Computed values

DFT-r2SCAN predicts that orthorhombic ordered Cs0.2Li0.8Cl (Amm2) has a density of 2.40 g/cm³, an energy above competing phases of 11 meV/atom and a cohesive energy of 3.45 eV/atom.

DFT-PBE predicts that tetragonal PbSnS2 (P4/mmm) has a density of 6.20 g/cm³, an energy above competing phases of 28 meV/atom, a cohesive energy of 3.53 eV/atom and a states at Fermi level of 0.011 per eV per atom. As measured, PbSnS2 (teallite, Pnma) has a density of 6.5 g/cm³ (298 K, X-ray cell volume).

DFT-r2SCAN predicts that Na4Ca4La2O9 (Cmmm) has a density of 3.88 g/cm³, an energy above competing phases of 12 meV/atom and a cohesive energy of 5.20 eV/atom.

r²SCAN+U predicts that cubic Ba4CuFe3O12 (Im-3m) has a density of 6.50 g/cm³, an energy above competing phases of 87 meV/atom and a states at Fermi level of 0.45 per eV per atom.

DFT-r2SCAN gives zeta-Ti4N3 a density of 5.19 g/cm³, an energy above competing phases of 21 meV/atom, a cohesive energy of 6.48 eV/atom and a states at Fermi level of 0.50 per eV per atom.

r²SCAN+rVV10 predicts that orthorhombic ThP2 (Pnma) has a density of 7.46 g/cm³, an energy above competing phases of 24 meV/atom, a cohesive energy of 5.76 eV/atom and a states at Fermi level of 0.12 per eV per atom.

DFT-r2SCAN predicts that orthorhombic Fe2N (Pnnm) has a density of 6.95 g/cm³, an energy above competing phases of 102 meV/atom, a cohesive energy of 4.71 eV/atom and a states at Fermi level of 0.53 per eV per atom. As measured, Fe2N (phase not stated) has a density of 7.08 g/cm³ (X-ray density).

DFT-PBEsol gives cubic NbO (Pm-3m) a density of 7.37 g/cm³ and a states at Fermi level of 0.39 per eV per atom. In the lab, it shows a density of 7.3 g/cm³ (X-ray).

r²SCAN+rVV10 predicts that orthorhombic Pd4InSb3 (Imm2) has a density of 9.36 g/cm³, an energy above competing phases of 0 meV/atom, a cohesive energy of 4.08 eV/atom and a states at Fermi level of 0.38 per eV per atom.

DFT-r2SCAN predicts that KCd4As3 (P4/mmm) has a density of 5.57 g/cm³, an energy above competing phases of 30 meV/atom and a cohesive energy of 2.04 eV/atom.

r²SCAN+rVV10 predicts that monoclinic KSb5S8 (Pc) has a density of 4.15 g/cm³, an energy above competing phases of -6 meV/atom and a cohesive energy of 3.31 eV/atom.

DFT-r2SCAN predicts that trigonal Be16Al2Si2C11 (P-3m1) has a density of 2.66 g/cm³ and a cohesive energy of 5.46 eV/atom.

DFT-r2SCAN gives monoclinic ZrSiP2N6 (C2/c) a density of 4.66 g/cm³, an energy above competing phases of -11 meV/atom and a cohesive energy of 5.61 eV/atom.

r²SCAN+U gives orthorhombic Cs2V2HF5 (Amm2) a density of 4.24 g/cm³.

r²SCAN+U gives Li5Mn4O10 (P1) a density of 4.13 g/cm³ and an energy above competing phases of 41 meV/atom.

r²SCAN+rVV10 predicts that orthorhombic LiPaO3 (Cmcm) has a density of 8.37 g/cm³, an energy above competing phases of -39 meV/atom and a cohesive energy of 6.86 eV/atom.